Computed values

CsAgF4 (I4/mcm) by r2SCAN+rVV10 → atomic volume 19.5 A^3/atom